compound & symmetry & functional & remark & result & lab value \\
\hline
cubic AlLaO3 & - & DFT (r2SCAN) & - & D_calc 6.54 g/cm3; energy relative to competing phases -67 meV atom⁻¹; E_coh 6.82 eV atom⁻¹ & AlLaO3 (rhombohedral perovskite, R-3c): density 6.51 g/cm³ \\
SrFe3C4O12 & R3, rhombohedral & r2SCAN+U & - & D_calc 3.77 g/cm3 & - \\
RhCo2Li & P3m1, trigonal & DFT (r2SCAN) & - & D_calc 7.70 g/cm3; energy relative to competing phases 163 meV atom⁻¹; E_coh 4.04 eV atom⁻¹; N(E_F) 0.76 per eV per atom & - \\
Er2CuS2O14Se2 & P-1, triclinic & r2SCAN+U & - & D_calc 5.12 g/cm3; energy relative to competing phases -13 meV atom⁻¹ & - \\
a-Co59Fe31B10 & - & DFT (r2SCAN) & a learned potential made the glass & material density 8.22 g/cm3 & - \\
LiNaKP7 & P-1, triclinic & DFT (r2SCAN) & - & D_calc 1.94 g/cm3; energy relative to competing phases 9 meV atom⁻¹; E_coh 3.17 eV atom⁻¹ & - \\
Sc2Si5Sb3 & Cm & r2SCAN+rVV10 & - & D_calc 4.08 g/cm3; energy relative to competing phases 442 meV atom⁻¹; E_coh 4.10 eV atom⁻¹; N(E_F) 0.39 per eV per atom & - \\